Computed values

When La6SiAs2S3 [C2/m] is calculated with r2SCAN+rVV10, the enthalpy of formation is -2.00 eV atom⁻¹.